Computed values

compound  space group  theory  result  measured
Bi3PtTe  P21/m, No. 11  r2SCAN+rVV10  E_hull 103 meV/atom; cohesive energy Ec 3.41 eV/atom; DOS(EF) 0.29 per eV per atom; unrenormalised electronic heat capacity coefficient 3.45 mJ/(mol K²); density ρ 10.86 g/cm3; spin-orbit-corrected formation energy per atom -0.089 eV/atom  -
La6SnP2Te3  C2/m  r2SCAN+rVV10  E_hull 21 meV/atom; cohesive energy Ec 5.36 eV/atom; DOS(EF) 0.41 per eV per atom; unrenormalised electronic heat capacity coefficient 11.8 mJ/(mol K²); density ρ 6.04 g/cm3; spin-orbit-corrected formation energy per atom -1.734 eV/atom  -
Pd9Si2  Pnma, No. 62  r²SCAN  E_hull 0.0 meV/atom; cohesive energy Ec 4.65 eV/atom; DOS(EF) 0.42 per eV per atom; unrenormalised electronic heat capacity coefficient 10.9 mJ/(mol K²); density ρ 10.52 g/cm3  density 10.65 g/cm³ (orthorhombic, calculated from X-ray cell)
La2Au3In  Fmmm  r²SCAN  E_hull 41 meV/atom; cohesive energy Ec 4.26 eV/atom; DOS(EF) 0.67 per eV per atom; unrenormalised electronic heat capacity coefficient 9.48 mJ/(mol K²); density ρ 10.95 g/cm3; spin-orbit-corrected formation energy per atom -0.853 eV/atom  -